DFT results

BaCa2As2 (P-3m1) by DFT-PBEsol => volume per atom 32 A^3/atom